Computed values

HSE06 predicts that LuGaF$_{6}$ in #148 has a volume of 16.1 Å³/atom. HSE06 predicts that BaCdPF in #129 has a calculated band gap of 1.87 eV. r2SCAN predicts that ScNi$_{3}$(113) in #115 has a surface energy of 2.14 J/m2. a dielectric-dependent hybrid + SOC gives the PbZrO$_{3}$/BaTi$_{0.75}$Sn$_{0.25}$O$_{3}$ interface, pseudomorphic on PbZrO$_{3}$(001) (remark: this method failed a lab check: barrier for electrons) an electron barrier from the first layer into the second of -0.797 eV. r2SCAN predicts that LaRh in #194 has a plasma frequency of 3.15 eV, a rms Fermi velocity of 5.40 ×10⁵ m/s, a resistivity times mean free path of 28.4 ×10⁻¹⁶ Ω m², a lowest plasma frequency of 3.09 eV, a highest plasma frequency of 3.17 eV and a resistivity times mean free path along best axis of 27.8 ×10⁻¹⁶ Ω m². N12 gives AuGa in P-6m2 (remark: without LO-TO splitting) a highest zone-center phonon frequency of 150 cm-1. PBEsol+DMFT gives Mn2AlB2 MAB phase in Cmmm (-1.2% biaxial strain in the (001) plane) a largest lasting moment of a d shell in the paramagnet of 0.488 μB, a largest instantaneous moment of a d shell of 1.866 μB and a mass enhancement of the quasiparticles of 1.625. PBEsol predicts that LaSeF in #166 (with the lattice vectors of LaSF) (remark: without LO-TO splitting) has a highest zone-center phonon frequency of 371 cm-1.